r2SCAN+rVV10 predicts that InSiSe₃ in P3̄1m (T = 300 K) has a median speed (heat carriers along the worst direction) of 1.5 km/s and a median lifetime (heat carriers along the worst direction) of 64 ps.
r2SCAN+rVV10 predicts that Ga₂SrBa₂As₄ in C2/m (T = 600 K) has a median speed (heat carriers along the worst direction) of 1.4 km/s and a median lifetime (heat carriers along the worst direction) of 5.9 ps.
r2SCAN+rVV10 gives PdSiS₃ in C2/m (T = 300 K) a median speed (heat carriers along the worst direction) of 1.0 km/s and a median lifetime (heat carriers along the worst direction) of 26 ps.
r2SCAN+rVV10 predicts that CrInSe₃ in Pnma (T = 600 K) has a median speed (heat carriers along the best direction) of 1.5 km/s and a median lifetime (heat carriers along the best direction) of 12 ps.
r²SCAN predicts that AlYSr₂S₅ in Cmc2₁ (T = 600 K) has a median speed (heat carriers along the best direction) of 1.8 km/s and a median lifetime (heat carriers along the best direction) of 2.2 ps.
r2SCAN+rVV10 predicts that TlV₃O₁₂Se₂ in P6₃ (T = 300 K) has a median speed (heat carriers) of 1.5 km/s.
r²SCAN predicts that LiCs₂AsO₄ in Cmc2₁ (T = 300 K) has a median speed (heat carriers along the best direction) of 1.4 km/s and a median lifetime (heat carriers along the best direction) of 5.5 ps.
r2SCAN+U gives Cr₂BaO₄ in Pmmn (T = 600 K) a median speed (heat carriers along the worst direction) of 2.5 km/s and a median lifetime (heat carriers along the worst direction) of 8.5 ps.
r²SCAN gives AuLaOS in Cmme (T = 300 K) a median speed (heat carriers along the worst direction) of 1.7 km/s and a median lifetime (heat carriers along the worst direction) of 62 ps.
r2SCAN+U predicts that eldfellite-type NaVS₂O₈ (T = 300 K) has a median speed (heat carriers along the worst direction) of 1.4 km/s.
r²SCAN gives PbSb2O6-type SrSb₂O₆ in P3̄1m (T = 600 K) a median speed (heat carriers along the worst direction) of 1.7 km/s and a median lifetime (heat carriers along the worst direction) of 7.2 ps.
r²SCAN predicts that PdY₂O₄ in Pbca (T = 300 K) has a median speed (heat carriers along the best direction) of 2.4 km/s and a median lifetime (heat carriers along the best direction) of 6.9 ps.
r2SCAN+rVV10 predicts that SnAu₂BaSe₄ in I222 (T = 300 K) has a median speed (heat carriers along the best direction) of 0.93 km/s and a median lifetime (heat carriers along the best direction) of 10 ps.
r²SCAN gives PdSeO₃ in Pnma (T = 300 K) a median speed (heat carriers along the best direction) of 2.2 km/s and a median lifetime (heat carriers along the best direction) of 13 ps.
r2SCAN+rVV10 predicts that La2Hf2O5Te2 in I4/mmm (at 300 K) has a median speed (heat carriers along the worst direction) of 1.8 km/s and a median lifetime (heat carriers along the worst direction) of 46 ps.
r²SCAN gives CsGa3(SeO3)2F6 in P63mc (at 300 K) a median speed (heat carriers along the worst direction) of 1.3 km/s and a median lifetime (heat carriers along the worst direction) of 21 ps.
r2SCAN+rVV10 predicts that VAgCs₂S₄ in Fddd (T = 300 K) has a median speed (heat carriers along the best direction) of 1.3 km/s and a median lifetime (heat carriers along the best direction) of 2.8 ps.
r2SCAN+rVV10 predicts that NdKTe₄ in P4/nbm (T = 300 K) has a median speed (heat carriers along the best direction) of 1.4 km/s and a median lifetime (heat carriers along the best direction) of 9.8 ps.
r2SCAN+rVV10 predicts that Zr₂MgK₂Se₆ in C2/m (T = 300 K) has a median speed (heat carriers along the worst direction) of 1.2 km/s and a median lifetime (heat carriers along the worst direction) of 7.3 ps.
r2SCAN+rVV10 predicts that BSeF in R3m (T = 300 K) has a median speed (heat carriers) of 3.8 km/s.
r2SCAN+rVV10 predicts that 2H-SnS₂ in P3̄m1 (T = 600 K) has a median speed (heat carriers along the best direction) of 2.8 km/s and a median lifetime (heat carriers along the best direction) of 7.1 ps.
r2SCAN+rVV10 predicts that Al4(P2S6)3 in C2 (at 600 K) has a median speed (heat carriers along the worst direction) of 2.2 km/s and a median lifetime (heat carriers along the worst direction) of 15 ps.
r2SCAN+rVV10 predicts that ZnHgSeS in R3m (T = 300 K) has a median speed (heat carriers along the worst direction) of 1.3 km/s and a median lifetime (heat carriers along the worst direction) of 26 ps.
r2SCAN+rVV10 predicts that ε-InSe in P6̄m2 (T = 600 K) has a median speed (heat carriers along the worst direction) of 0.96 km/s and a median lifetime (heat carriers along the worst direction) of 32 ps.